Simulation summary

At the r²SCAN level, Ti3Te2Se2 (C2/m) shows a Curie Weiss temperature of 92 K.
At the r²SCAN level, BaGdSi4N7 (P63mc) shows a Curie Weiss temperature of -1.1 K.
According to r²SCAN, Rb2UTa3O12 (R-3m) has a Curie Weiss temperature of 14 K.
At the r²SCAN level, Ba3NiO5 (I4/mcm) shows a Curie Weiss temperature of 82 K.
According to r²SCAN, Ag3CrCl7 (Cm) has a Curie Weiss temperature of 23 K.
According to r²SCAN, Y3RuO7 (C2221) has a Curie Weiss temperature of -80 K.
At the r²SCAN+U level, Mg2MnNbO6 (P1) shows a Curie Weiss temperature of 10 K.
At the r²SCAN level, Zr6FeGa2 (P-62m) shows a Curie Weiss temperature of 210 K.
At the r²SCAN level, Ti6FeGe2 (P-62m) (remark: With all its spins parallel, the crystal lies 5.7 meV per spin above this order in r2SCAN, which is far less than in the model. So its spins don't follow the model, and none of these values can be relied on) shows a Curie Weiss temperature of -148 K.
According to r²SCAN+rVV10, C19H11Cl2MnN3 (P-1) has a Curie Weiss temperature of 0.050 K.
At the r²SCAN+U+rVV10 level, Mn4SiO4(TeO3)Br2 (P21/m) shows a Curie Weiss temperature of -117 K.
According to r²SCAN, CaMn2Al9 (P6/mmm) has a Curie Weiss temperature of 374 K.
According to r²SCAN+U, MgV4O10·4H2O (P-1) has a Curie Weiss temperature of 12 K.
At the r²SCAN+U level, Sr2MnMoO6 (P1) shows a Curie Weiss temperature of -9.6 K.
At the r²SCAN+U+rVV10 level, rubidium manganese bromide (RbMnBr3) (P63/mmc) shows a Curie Weiss temperature of -117 K.
At the r²SCAN+U level, LaMo(PO4)2 (P-3m1) shows a Curie Weiss temperature of -56 K.